{"compound": "Au", "space_group": "Fm-3m", "method": "DFT-PBEsol", "cell volume (4 atoms) [Å³]": 68.01}
{"compound": "Li2ZnSnSeTe3", "space_group": "Cm", "method": "MACE-MPA-0 (machine-learned potential)", "volume of the unit cell [Å³]": 480.7, "number of formula units Z": 2, "volume per atom [Å³]": 30.05}
{"compound": "cubic sodium selenoantimonate", "method": "r2SCAN+rVV10", "unit cell volume (16 atoms) [Å³]": 408.5}
{"compound": "ScNi₃Zn₉", "space_group": "C2/m, monoclinic", "method": "DFT-r2SCAN", "unit cell volume [Å³]": 355.2, "number of atoms in the cell": 26}
{"compound": "Ca2GeS4", "space_group": "P21/m", "method": "DFT-r2SCAN", "unit cell volume (14 atoms) [Å³]": 322.4}
{"compound": "Mg₃SnGe₅P₆", "space_group": "Cm, monoclinic", "method": "PET-OMat-S (machine-learned potential)", "unit cell volume (30 atoms) [Å³]": 595.6}
{"compound": "B₄Ge", "space_group": "R3̄m, rhombohedral", "method": "DFT-PBEsol", "cell volume V (hexagonal axes, Z = 9) [Å³]": 427.5}
{"compound": "PbMoBr6", "space_group": "C2/m", "method": "r2SCAN+U+rVV10", "volume of the unit cell [Å³]": 529.4, "number of formula units Z": 2}